C₁₀H₁₂Br₂CuN₄O₂ (P1̄, No. 2) (1 GPa) was studied in HSE06+D3(BJ), where its largest on-site spin moment equals 0.639 Bohr magnetons.
Within DFT-r2SCAN, MgGa (I4₁/a, No. 88) is found to have a first-neighbor distance r(Ga–Ga) of 2.63 angstrom and a distance between the nearest magnesium and gallium atoms of 2.80 angstrom.
NaCu₂PSe₄ (I4̄2m, No. 121) was studied in DFT-r2SCAN, where its bulk modulus B equals 52 GPa.
CsRb3Se2 (Pmc21) was studied in r2SCAN+rVV10, where its single-axis rms displacement u_rms (Cs, 298 K) equals 0.180 angstrom, its single-axis rms displacement u_rms (Rb, 298 K) equals 0.184 angstrom and its single-axis rms displacement u_rms (Se, 298 K) equals 0.166 angstrom.
Within DFT-r2SCAN, Ag₅ZnGa₆ (C2/m, No. 12) is found to have a reflectance at a wavelength of 450 nm of 82 %, a reflectance at a wavelength of 550 nm of 82 %, a reflectance at a wavelength of 633 nm of 82 % and a reflectance at a wavelength of 650 nm of 82 %.
Within r2SCAN+rVV10, Ag₄TiSnS₆ (P3, No. 143) is found to have a volume of 20.4 Å³ per atom.
Holes in CuScZrSe₄ (Imma, No. 74) was studied in r2SCAN + SOC (remark: The undoped crystal's own electrons and holes change the coefficient by 10 μV/K or more up to 10¹⁹ per cm³ at 300 K, up to 10²⁰ at 600 K and up to 10²⁰ at 900 K, and the second set's often at heavier doping and lower temperature too. Those values, of which some even have their sign reversed, hang on the overlap, and on giving electrons and holes the same relaxation time. r2SCAN can close a real gap. HSE06 gives these bands a gap of 0.31 eV), where its S (300 K, doping 1e+18 cm⁻³) equals -11 μV K⁻¹, its S (300 K, doping 1e+19 cm⁻³) equals 28 μV K⁻¹, its S (300 K, doping 1e+20 cm⁻³) equals 99 μV K⁻¹ and its S (300 K, doping 1e+21 cm⁻³) equals 41 μV K⁻¹.
A missing O atom in Ba₂GaNbO₆ (Fm3̄m, No. 225) was studied in r2SCAN with HSE06 band edges, where its (1-/2-) defect level above the top of the valence band equals 4.44 eV.
SrLaAgSe₂S (Cmcm, No. 63) was studied in r2SCAN+rVV10, where its electric field gradient Vzz at La equals 2.37 ×10²¹ V/m², its La quadrupolar asymmetry parameter ηQ equals 0.11, its La NQCC (absolute value) equals 11.8 MHz, its highest NQR transition frequency for La equals 2.53 MHz, its electric field gradient Vzz at Se equals 12.3 ×10²¹ V/m² and its Se quadrupolar asymmetry parameter ηQ equals 0.10.
Sn₂PbSi (C2, No. 5) was studied in DFT-HSE06, where its density of electronic states g(E) within roughly 0.2 eV on either side of the Fermi level equals 0.025 states/eV per atom, its isotropic shear modulus μ (Hill approximation) equals 28.40 GPa, its Young's modulus E in the Hill approximation equals 70.86 GPa, its Hill-averaged Poisson ratio equals 0.248, its polycrystalline longitudinal elastic wave velocity vl equals 3.719 km/s and its transverse wave speed cT in a polycrystalline solid equals 2.154 km/s.
C14H20CoSi2 (P21) was studied in r2SCAN+rVV10, where its 3d-projected electron count per Co site in the occupied bands equals 7.6, its cobalt 3d band centre (filled states only, valence band top at zero) equals -2.37 eV, its 3p-projected electron count per Si site in the occupied bands equals 2.2, its silicon 3p band centre (filled states only, valence band top at zero) equals -5.44 eV, its 2p-projected electron count per C site in the occupied bands equals 3.3 and its carbon 2p band centre (filled states only, valence band top at zero) equals -6.52 eV.
Within PET-MAD-S 1.6 (machine-learned potential), MgNiTh2N4 (Pmm2) (+1.5% shear strain between [001] and [100]) is found to have a lowest q = 0 optical phonon frequency ν_opt (minus sign if imaginary) of 75.40 cm⁻¹.
WMo₈ (I4/mmm, No. 139) was studied in DFT-r2SCAN, where its Drude plasma frequency equals 7.94 eV, its vF,rms equals 8.59 ×10⁵ m/s, its figure of merit ρ0λ equals 7.09 ×10⁻¹⁶ Ω m², its minimum plasma frequency equals 7.86 eV, its plasma frequency along the direction where it is highest equals 8.12 eV and its ρ0λ along the best axis equals 6.84 ×10⁻¹⁶ Ω m².
Within DFT-HSE06, La2AlCd (P4/mmm) (remark: without LO-TO splitting) is found to have a highest Γ-point phonon frequency of 208 cm⁻¹.
Within DFT-r2SCAN, LaLuCu₂O₄ (P3̄m1, No. 164) (remark: doubtful) is found to have a harmonic average of the effective mass of holes over crystal directions of 2.433 m_0.
Within DFT-r2SCAN, GeSi (P3̄m1, No. 164) is found to have an effective mass of holes in the a–b plane of 0.28 m_0 and a hole effective mass along the c axis of 0.53 m_0.
Within DFT-r2SCAN, Zr₆Ti₁₂O (R3̄m, No. 166) is found to have a volume-normalized absorption cross section of a small nanosphere in water (400–700 nm) of 13 μm²/μm³ and a volume-normalized absorption cross section of a small nanosphere in water (700–1350 nm) of 3.8 μm²/μm³.
Tl₂AgAl₃Si₃O₁₂ (P3, No. 143) was studied in Boltzmann equation in r2SCAN, where its mean relative phonon linewidth at 300 K (r2SCAN) equals 8.0 %.
MnH2Cl2 (C2/m) was studied in r2SCAN+U+rVV10, where its in-plane mh* equals 1.9 m_0, its mdh* equals 4.6 m_0, its 300 K effective density of valence-band states NV equals 2.5e+20 per cm³, its energy separation to the next valence band of the same spin equals 0.00 eV and its depth of the opposite-spin valence-band top below the VBM equals 1.34 eV.
a-ITZO (Zn:In:Sn = 41:38:21) was studied in r2SCAN+rVV10 (remark: a learned potential made the glass), where its high-frequency relative permittivity (ε∞) equals 4.44 and its relative permittivity εr (static) equals 15.7.
Within r2SCAN+rVV10, C₂₈H₂₂Br₄O₄ (P1̄, No. 2) is found to have a hole effective mass at 14° from the a axis of 0.54 m_0 and a hole effective mass at 20 degrees from the direction perpendicular to the ab plane of 6.5 m_0.
Sr₂GeI₆ (R3̄m, No. 166) was studied in r2SCAN+D3(BJ), where its lowest q = 0 optical phonon frequency ν_opt (minus sign if imaginary) equals -49.48 cm⁻¹.
In the lab, unstrained BaTiO3 (tetragonal, P4mm) shows a smallest direct gap of 3.05 eV (single crystal, 298 K, from k^2 extrapolation, optical absorption edge). rhombohedral barium titanium oxide (+1.6% equibiaxial strain in (112̄0), other strain components zero) was studied in HISS, where its calculated min. direct gap equals 5.304 eV.
Na2H2P2O7·6H2O (C2/c) was studied in r2SCAN+rVV10, where its band gap pressure coefficient equals 140 meV/GPa, its calculated band gap volume deformation potential equals -4.30 eV, its calculated derivative of the smallest direct gap with respect to ln V equals -4.30 eV and its bulk modulus equals 30.7 GPa.
Within DFT-r2SCAN, Ti₄MoNi₃ (Pmmm, No. 47) is found to have a Drude plasma frequency of 3.31 eV, a vF,rms of 2.45 ×10⁵ m/s, a figure of merit ρ0λ of 12.5 ×10⁻¹⁶ Ω m², a minimum plasma frequency of 2.74 eV, a plasma frequency along the direction where it is highest of 3.69 eV and a ρ0λ along the best axis of 10.4 ×10⁻¹⁶ Ω m².
antiperovskite Sr₃GeO (Pnma, No. 62) was studied in DFT-r2SCAN, where its density equals 4.53 g/cc, its energy above the lowest-energy combination of other phases equals -17 meV/atom and its cohesive energy of the solid equals 4.02 eV per atom.
AlOF (Pmmn) was studied in r2SCAN+rVV10, where its ⟨q_Bader⟩(Al) equals 2.61 e, its ⟨q_Bader⟩(O) equals -1.71 e and its ⟨q_Bader⟩(F) equals -0.90 e.
LaOF (101) (P4/nmm) contacted by Hf₅Si₃ (0001) (P6₃/mcm) was studied in r2SCAN+rVV10 with HSE06 band edges (remark: this method failed a lab check: a barrier's change between two metals on one substrate), where its n-SBH equals 2.42 eV and its p-SBH equals 3.97 eV.
In₃PAsSb (Pm, No. 6) (-1.2% strain applied along the [100] axis) was studied in DFT-r2SCAN, where its energy relative to the unstrained structure equals 0.956 meV/atom and its uniaxial stress (tension positive) equals -0.860 GPa.
Ca₂PdPtSn₄ (Amm2, No. 38) was studied in DFT-r2SCAN, where its ⟨q_Bader⟩(Ca) equals 1.39 e, its ⟨q_Bader⟩(Pd) equals -1.02 e, its ⟨q_Bader⟩(Pt) equals -1.47 e and its ⟨q_Bader⟩(Sn) equals -0.07 e.
Within DFT-PBEsol, VTi₂Se₆ (R3̄, No. 148) (remark: doubtful: it includes the strain energy of another functional's geometry) is found to have a formation energy of -0.95 eV per atom.
BiGaO₃ (Cm, No. 8) was studied in DFT-r2SCAN, where its ωLO,max equals 698 cm⁻¹.